Calculated properties

RPA+ on HSE06's orbitals gives C-vacancy-assisted migration of C-site N in 3C-CSi (+1 charge state) (remark: this method missed its lab check) a migration energy barrier for 3D percolation of 4.04 eV.